First-principles data

Calculations on HgZnSeS (Cc) with GGA-PBEsol yield a unit cell volume of 377.6 Å³, a number of atoms in the cell of 16 and a volume per atom of 23.60 Å³.